- SrRhO6I (space group P312, no. 149): HSE06+BSE lowest bright exciton energy 2.971 eV
- Ti3Cu2 (space group I4/mmm): DFT-r2SCAN lowest Γ-point phonon frequency excluding acoustic modes (imaginary reported as negative) 151.9 cm⁻¹
- ScNi2Ge3 (space group I4/mmm, no. 139): DFT-r2SCAN calculated E_g 0.0 eV
- Cs2AuAs (space group Cmcm, no. 63), at 6 GPa: DFT-r2SCAN a 10.46 Å, lattice parameter b 7.579 Å, c lattice constant 6.081 Å, density 7.413 g/cm3, avg. NN distance r_NN 2.979 Å, shortest As–X distance (X in the first shell) 2.478 Å
- melt-quenched amorphous Si0.95Al0.05O0.208N1.178: r2SCAN+rVV10 (remark: a learned potential made the glass) density 2.96 g/cm3
- Hg(IO3)2 (space group P21): DFT-HSE06 calculated E_g 4.3 eV
- Nb2Co2AlSb (space group I-42d): DFT-r2SCAN highest linear electro-optical (Pockels) coefficient 2.08 pm/V, maximum electro-optic figure of merit n³r 217 pm/V, largest electro-optic n³r normalised to the permittivity along the field 6.31 pm/V
- Sc2SbSe (space group Pmma, no. 51): DFT-r2SCAN density of states at the Fermi level with spin-orbit coupling 0.45 per eV per atom
- Ca2CuIrO6 (space group P-1, no. 2): DFT-r2SCAN size of the spin moment per copper atom with spin-orbit interaction included 0.55 Bohr magnetons, size of the spin moment per iridium atom with spin-orbit interaction included 0.98 Bohr magnetons
- Y2In2SeS3 (space group P3m1, no. 156): r2SCAN+rVV10 and r2SCAN electron Fröhlich coupling constant 1.55, electron polaron binding energy 39 meV, polaron effective mass m*_p (electron) 0.59 m_0, α_h 1.33, E_b (hole polaron) 33 meV, polaron-renormalised hole mass 0.39 m_0
- Sr6CaMg2 (space group C2/m, no. 12): DFT-r2SCAN elastic tensor component C46 1.3 GPa
- CaRh3C (space group Pm-3m, no. 221): DFT-r2SCAN atomic volume 14 Å³ per atom
- Sr2AgN (space group R3m, no. 160): r2SCAN+rVV10 CBM effective mass 0.22 m_0
- LaSbS2Br2 (space group P21/c, no. 14), H_i center: r2SCAN+rVV10 with HSE06 band edges transition level ε(+1/-1) measured from the VBM 1.74 eV, transition level ε(+1/-1) measured down from the CBM 1.25 eV
- HoMoC2 (space group Pnma): DFT-r2SCAN imaginary dielectric function ε_2 (interband only) at 0.5 eV 53, imaginary dielectric function ε_2 (interband only) at 0.75 eV 34, imaginary dielectric function ε_2 (interband only) at 1 eV 19, imaginary dielectric function ε_2 (interband only) at 1.25 eV 14, imaginary dielectric function ε_2 (interband only) at 1.5 eV 19, imaginary dielectric function ε_2 (interband only) at 2 eV 19
- BeCd3S4 (space group I-42m, no. 121), (100) facet, 14.0 Å film: DFT-HSE06 calculated E_g 1.7 eV
- MgTi3V5O16 (space group P1): r2SCAN+U E_hull 95 meV/atom, density 4.12 g/cm3
- Fm-3m MgSe(100) on P213 ZrOS(110): r2SCAN+rVV10 with HSE06 band edges barrier height for holes going from the film to the substrate 1.17 eV, barrier height for electrons going from the substrate to the film 0.22 eV
- LiC5H3O2N4·2H2O (space group P1), holes: HSE06 + spin-orbit coupling (remark: The holes are so heavy that they may hop rather than move in bands, which the calculation assumes) peak τ-scaled power factor σS²/τ at 300 K 6.0 ×10¹⁰ W/(m K² s), peak τ-scaled power factor σS²/τ at 600 K 5.4 ×10¹⁰ W/(m K² s), peak τ-scaled power factor σS²/τ at 900 K 4.1 ×10¹⁰ W/(m K² s)
- Ba3AgIn2 (space group Cmmm, no. 65): DFT-r2SCAN Ba 5d partial density of states at the Fermi level per eV per Ba atom 0.50, Ag 4d partial density of states at the Fermi level per eV per Ag atom 0.016, In 5s partial density of states at the Fermi level per eV per In atom 0.039, In 5p partial density of states at the Fermi level per eV per In atom 0.45
- InGaS3 (space group Cmc21), interstitial S: r2SCAN+rVV10 with HSE06 band edges transition level ε(+2/+1) measured from the VBM 0.54 eV, transition level ε(+2/+1) measured down from the CBM 2.23 eV, transition level ε(+1/0) measured from the VBM 1.01 eV, transition level ε(+1/0) measured down from the CBM 1.76 eV, transition level ε(0/-2) measured from the VBM 2.50 eV, transition level ε(0/-2) measured down from the CBM 0.27 eV
- Au4InBi2Sb (space group I4/mmm, no. 139): r2SCAN+rVV10 free-carrier plasma frequency 8.10 eV, √⟨v_F²⟩ 11.6 ×10⁵ m/s, λ × ρ_0 9.28 ×10⁻¹⁶ Ω m², min. plasma freq. 7.94 eV, maximum plasma frequency 8.18 eV, ρ_0λ along the best axis 9.13 ×10⁻¹⁶ Ω m²
- ZnAl (space group R-3m, no. 166): DFT-r2SCAN volume-normalised absorption cross-section of a small spherical particle in water over 400–700 nm 4.9 μm²/μm³, volume-normalised absorption cross-section of a small spherical particle in water over 700–1350 nm 1.3 μm²/μm³
- W3Te2Se4 (space group P-6m2, no. 187), H_i center, in the growth that favours it most: r2SCAN+rVV10 with HSE06 band edges formation energy for E_F in the middle of the band gap 0.82 eV